Simulation summary

We ran DFT (r2SCAN) on TiV5W4 (space group P4/mmm) and found that its unit cell volume (10 atoms) is 146.4 Å³.
We ran r2SCAN+rVV10 on Ti3Ge (space group Pm-3m) and found that its unit cell volume is 63.32 Å³, its number of formula units Z is 1 and its volume per atom is 15.83 Å³.
We ran r2SCAN+rVV10 on CuS2 (space group Pnnm) and found that its unit cell volume is 96.84 Å³ and its number of formula units Z is 2.
We ran r2SCAN+D3(BJ)-ATM on alpha-Bi2SeO5 and found that its unit cell volume is 1018 Å³, its number of atoms in the cell is 64 and its volume per atom is 15.90 Å³.